Computed values

| Crystal | Symmetry | Functional | Result |
|---|---|---|---|
| CdO3Pb | #148 | DFT (r2SCAN) | unit cell volume (hexagonal axes, Z = 6) 423.5 Å³ |
| FePtPd2Ni2 | C2 | EAM (force field) | unit cell volume (12 atoms) 155.2 Å³; volume per atom 12.93 Å³ |
| Br6Cs2GdK | #225 | r2SCAN+rVV10 | unit cell volume (Z = 4) 1598 Å³; volume per atom 39.94 Å³ |
| In3As2Sb | Imm2 | BLYP | unit cell volume (Z = 2) 408.8 Å³ |